{"formula": "palladium platinum nickel germanide (PdPt2NiGe2)", "sg": "P3m1", "xc": "r2SCAN", "unit cell volume (6 atoms) [Å³]": 90.46, "volume per atom [Å³]": 15.08}